Calculations on Ca2Os2I (P63/mmc) with r2SCAN+rVV10 yield a ΔE_hull of 0.0 meV atom⁻¹, a cohesive energy of the solid of 5.17 eV/atom, a density of states at the Fermi level of 0.22 per eV per atom, a band-structure Sommerfeld coefficient γ_band of 2.65 mJ/(mol K²), a crystal density of 7.41 g cm⁻³ and a heat of formation with spin-orbit effects included of -0.555 eV/atom.